Calculated properties

Formula & Symmetry & System & Functional & Remark & Result \\
\hline
Cs2NpSnTe4 & P2/m & - & r2SCAN+rVV10 & - & cohesive energy (E$_{coh}$) 3.53 eV atom⁻¹; mass density 5.85 g/cm^3; formation energy per atom including spin-orbit coupling -1.030 eV atom⁻¹ \\
Pnma BaCl2(100) on P42/mnm SnO2(100) & - & - & r2SCAN+rVV10 & - & separation work 0.92 J/m^2; shortest nearest-neighbour distance across the interface 2.53 Å; interface dipole potential -0.89 eV \\
Ir$_{3}$La$_{8}$PTe$_{4}$ & R$\bar{3}$m, no. 166 & - & r2SCAN+rVV10 & - & interband contribution to ε$_{2}$ at 3 eV 15; interband contribution to ε$_{2}$ at 5 eV 9.7 \\
InRaIO$_{6}$ & P312, no. 149 & - & HSE06 & - & theoretical band gap E$_{g}$ 3.91 eV \\
Al$_{2}$Ca$_{3}$N$_{4}$ & P2$_{1}$2$_{1}$2$_{1}$, no. 19 & - & HSE06 & - & theoretical band gap E$_{g}$ 3.35 eV \\
Co$_{2}$MgO$_{3}$ & Cmmm, no. 65 & - & r2SCAN+U & - & maximum local moment m$_{max}$ 2.59 μ_B; volume magnetization μ$_{0M}$ 0.00 T; E(lowest non-FM order) − E(FM) -74 meV per magnetic atom \\
Pb2(CO3)(S2O3) & Pnma & - & r2SCAN shifted to the HSE06 gap + SOC & - & optical absorption edge at 1 μm⁻¹ (direct transitions only) 3.78 eV; theoretical blueshift of the absorption onset from the bandgap 0.43 eV; optical absorption edge at 10 μm⁻¹ (direct transitions only) 4.05 eV; coefficient of direct absorption for 589 nm light 0.00 per μm; photovoltaic efficiency limit of a 0.5 μm film from direct optical transitions 0.4 % \\
amorphous In0.1429Ga0.1429Zn0.1429O0.5714 & - & Nb dopant on a Ga site, site-to-site average & HSE06 & this method failed its lab check; a learned potential made the glass; only 2 of 6 sites gave a value & (2+/0) transition level above the valence band 3.12 eV; (2+/0) transition level below the conduction band -0.34 eV \\
Zr$_{2}$CeLiN$_{4}$ & Cmcm, no. 63 & - & HSE06 & - & theoretical band gap E$_{g}$ 0.00 eV \\
Pt$_{3}$La$_{2}$Ge (110) surface & Pmm2, no. 25 & - & r²SCAN & - & work function 3.29 eV \\
SrBeO$_{4}$H$_{4}$ & I4$_{1}$/acd, no. 142 & - & r²SCAN & - & electron effective mass 0.53 m_e \\
ScTiCu & P4/nmm & - & r²SCAN & - & average QTAIM atomic volume of Sc 16.6 Å^3; average QTAIM atomic volume of Cu 21.5 Å^3 \\
V$_{12}$Sr$_{16}$O$_{39}$ & P1, no. 1 & - & r2SCAN+U & - & ∂E$_{g}$/∂p -6.6 meV/GPa; theoretical dE_g/d ln V 0.97 eV; log-log slope of magnetic moment versus volume 0.41; bulk modulus B 147 GPa \\
ZnNi$_{2}$Ba & R$\bar{3}$m, no. 166 & - & r²SCAN & - & unscreened Drude plasma energy 4.63 eV; smallest eigenvalue of the unscreened plasma frequency tensor 2.50 eV; lowest plasmon frequency 8.85 eV; plasmonic quality factor −ε$_{1}$/ε$_{2}$ at 633 nm 0.07; percentage of solar radiation absorbed by an opaque slab 44 %; daylight transmittance of a 10 nm film 32 % \\
Rb2CeScSe4 & P2/m & - & r2SCAN+rVV10 & - & volume magnetization μ$_{0M}$ 0.048 T \\
C18H14BrN3O2S & P-1 & - & r2SCAN+rVV10 & - & convex hull distance ΔE$_{hull}$ 289 meV per atom; cohesive energy (E$_{coh}$) 5.08 eV atom⁻¹; mass density 1.66 g/cm^3 \\